Computed values

Calculations on monoclinic Cs2AuO2I (P21/m) with r²SCAN yield a volumetric mass density of 4.96 g cm⁻³, a decomposition energy (negative if stable) of 19 meV per atom and a cohesive energy of the solid of 3.13 eV atom⁻¹.
Calculations on TlSe-type InGaSe2 (I4/mcm) with r²SCAN yield a volumetric mass density of 5.45 g cm⁻³, a decomposition energy (negative if stable) of 100 meV per atom and a cohesive energy of the solid of 3.16 eV atom⁻¹.
With r²SCAN+D4, we obtain for monoclinic SbOBr (P21/m) a volumetric mass density of 4.84 g cm⁻³ and a decomposition energy (negative if stable) of 22 meV per atom.
With r²SCAN+U, we obtain for MnVO3 (P-1) a volumetric mass density of 4.81 g cm⁻³ and a decomposition energy (negative if stable) of 13 meV per atom.
With r²SCAN, we obtain for tetragonal URu2Si2 (I4/mmm) (non-spin-polarized) a volumetric mass density of 10.22 g cm⁻³, a cohesive energy of the solid of 6.18 eV atom⁻¹ and a density of states at the Fermi level of 0.757 per eV per atom. In experiments on URu2Si2 (body-centred tetragonal, I4/mmm), the density is 10.1 g/cm³.
Calculations on Ti4H3 (P-43m) with r²SCAN yield a volumetric mass density of 4.13 g cm⁻³, a decomposition energy (negative if stable) of 79 meV per atom, a cohesive energy of the solid of 3.96 eV atom⁻¹ and a density of states at the Fermi level of 0.68 per eV per atom.
Calculations on Cs2AgScBr6 (Fm-3m) with r²SCAN+rVV10 yield a volumetric mass density of 4.59 g cm⁻³, a decomposition energy (negative if stable) of -4 meV per atom and a cohesive energy of the solid of 3.54 eV atom⁻¹.
With r²SCAN+rVV10, we obtain for trigonal Eu2AtF3 (P-3m1) a volumetric mass density of 7.88 g cm⁻³ and a decomposition energy (negative if stable) of 32 meV per atom.
With GGA-PBEsol, we obtain for monoclinic BaHf3S6 (C2/m) a volumetric mass density of 5.82 g cm⁻³ and a density of states at the Fermi level of 0.33 per eV per atom.
With r²SCAN, we obtain for triclinic Ag6V2O7 (P1) a volumetric mass density of 6.59 g cm⁻³, a decomposition energy (negative if stable) of 40 meV per atom and a cohesive energy of the solid of 4.35 eV atom⁻¹.
With r²SCAN+U, we obtain for tetragonal Tl3CoCl5 (I4/mcm) a volumetric mass density of 5.52 g cm⁻³ and a decomposition energy (negative if stable) of -8 meV per atom.
Calculations on monoclinic LiV2Se4 (C2/m) with r²SCAN yield a volumetric mass density of 5.05 g cm⁻³, a decomposition energy (negative if stable) of -3 meV per atom, a cohesive energy of the solid of 4.05 eV atom⁻¹ and a density of states at the Fermi level of 0.43 per eV per atom.
Calculations on rhombohedral AgCoF3 (R-3c) with r²SCAN+U yield a volumetric mass density of 5.93 g cm⁻³ and a decomposition energy (negative if stable) of -8 meV per atom.
With r²SCAN+rVV10, we obtain for orthorhombic Cs2SrICl3 (Pnma) a volumetric mass density of 3.41 g cm⁻³, a decomposition energy (negative if stable) of 41 meV per atom and a cohesive energy of the solid of 3.68 eV atom⁻¹.
Calculations on alpha-PtO2 (P-3m1) with r²SCAN+D4 yield a volumetric mass density of 10.84 g cm⁻³ and a decomposition energy (negative if stable) of 64 meV per atom. Experimentally, it has a density of 10.2 g/cm³.
Calculations on cubic Ca2ZrSnO6 (Fm-3m) with GGA-PBEsol yield a volumetric mass density of 4.790 g cm⁻³, a ⟨d_NN⟩ of 2.191 Å, a unit cell dimension a of 8.120 Å and an average Ca-site bond length (12 nearest neighbors) of 2.871 Å.
With r²SCAN, we obtain for 3R-CuInO2 a volumetric mass density of 6.39 g cm⁻³, a decomposition energy (negative if stable) of 17 meV per atom and a cohesive energy of the solid of 4.32 eV atom⁻¹.
Calculations on RbCd2Bi2 (I4/mmm) with r²SCAN+rVV10 yield a volumetric mass density of 7.38 g cm⁻³, a decomposition energy (negative if stable) of 22 meV per atom, a cohesive energy of the solid of 1.97 eV atom⁻¹ and a density of states at the Fermi level of 0.41 per eV per atom.
Calculations on Cs4SrS3 (Cmc21) with r²SCAN yield a volumetric mass density of 3.75 g cm⁻³, a decomposition energy (negative if stable) of 68 meV per atom and a cohesive energy of the solid of 3.14 eV atom⁻¹.
With r²SCAN, we obtain for tetragonal YFe2B2 (I4/mmm) a volumetric mass density of 6.19 g cm⁻³, a decomposition energy (negative if stable) of 47 meV per atom, a cohesive energy of the solid of 5.51 eV atom⁻¹ and a density of states at the Fermi level of 0.33 per eV per atom.
With r²SCAN+D4, we obtain for rhombohedral SbAsF6 (R3m) a volumetric mass density of 3.84 g cm⁻³ and a decomposition energy (negative if stable) of 23 meV per atom.
With GGA-PBE, we obtain for cubic TaOs2 (Fd-3m) a volumetric mass density of 19.34 g cm⁻³, a decomposition energy (negative if stable) of 175 meV per atom, a cohesive energy of the solid of 8.32 eV atom⁻¹ and a density of states at the Fermi level of 1.04 per eV per atom.
With r²SCAN, we obtain for trigonal RbK7GaSn (P3m1) a volumetric mass density of 1.44 g cm⁻³, a decomposition energy (negative if stable) of 49 meV per atom, a cohesive energy of the solid of 1.36 eV atom⁻¹ and a density of states at the Fermi level of 0.70 per eV per atom.
Calculations on orthorhombic YCoAl (Cmcm) with r²SCAN yield a volumetric mass density of 5.44 g cm⁻³, a decomposition energy (negative if stable) of 47 meV per atom, a cohesive energy of the solid of 4.48 eV atom⁻¹ and a density of states at the Fermi level of 0.58 per eV per atom.